Simulation summary

[r2SCAN] Ir3Lu2Si5 (space group Ibam): α²F-weighted log-average phonon energy from r2SCAN = 15.2 meV, clean-limit London penetration depth (r2SCAN) = 94 nm, clean-limit coherence length (r2SCAN) = 192 nm, superconducting gap variation over the Fermi surface (r2SCAN) = 22 %, r2SCAN-calculated λ × mean-squared phonon energy = 285 meV²